{"formula": "hexagonal Hf₃Ru₃GeAs₂(112̄1) surface", "sg": "P6̄2m", "case": "slab: large", "xc": "RPBE", "DFT (RPBE) adsorption energy for F* [eV]": -1.87}